First-principles data

## ZrS2 (R-3m)
r2SCAN+rVV10 results
vib. entropy (50 K): 9.0 J/(mol K)
vib. entropy (100 K): 25.8 J/(mol K)
vib. entropy (200 K): 60.0 J/(mol K)
vib. entropy (298 K): 85.5 J/(mol K)
vib. entropy (600 K): 135.0 J/(mol K)
vib. entropy (1000 K): 172.5 J/(mol K)
experimental value: ZrS2 (P-3m1): standard entropy 18.7 cal/(mol K) (298 K)

## SrZnGa2Ge (Imm2)
DFT (r2SCAN) results
ΔE_hull: 22 meV per atom
cohesive energy Ec: 2.99 eV atom⁻¹
DOS at EF: 0.20 per eV per atom
γ_band: 2.30 mJ/(mol K²)
calculated density: 5.87 g/cc

## TaRh2Al5 (I4/mmm)
PBEsol+DMFT results
γel: 3.272 mJ/(mol K²)

## LiSr2SiO4F (P21/m)
DFT (r2SCAN) results
vib. entropy (50 K): 15.3 J/(mol K)
vib. entropy (100 K): 55.8 J/(mol K)
vib. entropy (200 K): 134.1 J/(mol K)
vib. entropy (298 K): 196.2 J/(mol K)
vib. entropy (600 K): 329.4 J/(mol K)
vib. entropy (1000 K): 437.4 J/(mol K)

## Mg2Zr3Pd3 (P63/mcm)
DFT (r2SCAN) results
ΔE_hull: 2 meV per atom
cohesive energy Ec: 4.66 eV atom⁻¹
DOS at EF: 1.02 per eV per atom
γ_band: 19.12 mJ/(mol K²)
calculated density: 7.07 g/cc

## La2Ru3Ir (R-3m)
DFT (r2SCAN) results
ΔE_hull: 57 meV per atom
cohesive energy Ec: 5.94 eV atom⁻¹
DOS at EF: 0.96 per eV per atom
γ_band: 13.62 mJ/(mol K²)
calculated density: 11.32 g/cc
energy of formation including the spin-orbit interaction: -0.295 eV atom⁻¹

## Pd3CuSb (P21/m)
DFT (r2SCAN) results
ΔE_hull: 49 meV per atom
cohesive energy Ec: 4.06 eV atom⁻¹
DOS at EF: 0.28 per eV per atom
γ_band: 3.30 mJ/(mol K²)
calculated density: 10.79 g/cc
energy of formation including the spin-orbit interaction: -0.302 eV atom⁻¹

## FeNi (P-3m1)
DFT (r2SCAN) results
ΔE_hull: 127 meV per atom
cohesive energy Ec: 4.64 eV atom⁻¹
DOS at EF: 0.82 per eV per atom
γ_band: 3.84 mJ/(mol K²)
calculated density: 8.49 g/cc
experimental value: FeNi (tetrataenite, P4/mmm): density 8.275 g/cm³ (calculated from cell)

## BaSnTe2F (P4/nmm)
r2SCAN+rVV10 results
ΔE_hull: 55 meV per atom
cohesive energy Ec: 4.08 eV atom⁻¹
DOS at EF: 0.41 per eV per atom
γ_band: 4.80 mJ/(mol K²)
calculated density: 6.05 g/cc
energy of formation including the spin-orbit interaction: -1.767 eV atom⁻¹

## TaCo5 (Cmmm)
DFT (r2SCAN) results
ΔE_hull: 62 meV per atom
cohesive energy Ec: 5.27 eV atom⁻¹
DOS at EF: 0.58 per eV per atom
γ_band: 8.16 mJ/(mol K²)
calculated density: 11.3 g/cc
energy of formation including the spin-orbit interaction: -0.010 eV atom⁻¹

## La8Sn5Te (I-4)
DFT (r2SCAN) results
ΔE_hull: 16 meV per atom
cohesive energy Ec: 4.60 eV atom⁻¹
DOS at EF: 0.70 per eV per atom
γ_band: 23.1 mJ/(mol K²)
calculated density: 6.44 g/cc
energy of formation including the spin-orbit interaction: -1.034 eV atom⁻¹

## RhLi2Ga (P4/mmm)
PBEsol+DMFT results
γel: 3.552 mJ/(mol K²)

## TiAlNb2O8 (C222)
PBEsol+DMFT results
γel: 16.48 mJ/(mol K²)

## MgYPdAu (F-43m)
DFT (PBEsol) results
lowest zone-center optical phonon frequency (negative if imaginary): 67.05 cm^-1
isotropically averaged linear thermal expansion coefficient (TEC) at 300 K: 16.00 ×10⁻⁶ K⁻¹
mean Gruneisen parameter ⟨γ⟩ (300 K): 2.215
Cp (300 K): 100.76 J/(mol K)
entropy at 298.15 K: 174.16 J/(mol K)

## Hf6CoBi2 (P-62m)
a learned potential, harmonic, at constant volume, without any electrons' part, on a structure that the potential relaxed and DFT didn't results
harmonic phonon heat capacity at 298 K calculated with a machine-learned potential: 217.8 J/(mol K)

## orthorhombic perovskite SrRuO3
DFT (r2SCAN) results
Cp at 300 K: 104.5 J/(mol K)
gravimetric heat capacity (T = 300 K): 0.442 kJ/(kg K)
electronic specific heat Cel: 1.0 J/(mol K)